DFT results

1. Ag2 B1 Ga1 O4 [No. 82], Si-on-Ga substitution (Si_Ga), reservoirs: phases into which the host would decompose: r2SCAN with HSE06 band edges formation energy with Fermi level at valence band top (charge +1) -0.92 eV, formation energy with Fermi level at valence band top (charge 0) 1.12 eV
2. Y4Al2O9 [P21/c], Co on Y's site, site 4e at 0.28 0.09 0.81, in the growth that favours it most: r2SCAN with HSE06 band edges formation energy with Fermi level at valence band top (charge -3) 15.94 eV, formation energy with Fermi level at valence band top (charge -4) 22.34 eV
3. Hf1 S3 [No. 63], Hf monovacancy (V_Hf), Δμ at the growth limit of lowest defect ΔH_f: r2SCAN+rVV10 with HSE06 band edges (remark: further charges may be stable) formation energy with Fermi level at valence band top (charge +2) 2.27 eV, formation energy with Fermi level at valence band top (charge +1) 2.42 eV, formation energy with Fermi level at valence band top (charge 0) 3.46 eV, formation energy with Fermi level at valence band top (charge -1) 3.68 eV, formation energy with Fermi level at valence band top (charge -2) 4.99 eV, formation energy with Fermi level at valence band top (charge -3) 6.97 eV
4. P2 S8 Zn3 [No. 118], Zn on the S site (Zn_S), most favourable growth environment for this defect, position 8i, (x, y, z) = (0.02, 0.75, 0.86): r2SCAN with HSE06 band edges formation energy with Fermi level at valence band top (charge +4) 0.49 eV, formation energy with Fermi level at valence band top (charge +3) 0.03 eV, formation energy with Fermi level at valence band top (charge +2) 0.01 eV, formation energy with Fermi level at valence band top (charge +1) 2.26 eV, formation energy with Fermi level at valence band top (charge 0) 4.41 eV, formation energy with Fermi level at valence band top (charge -1) 7.04 eV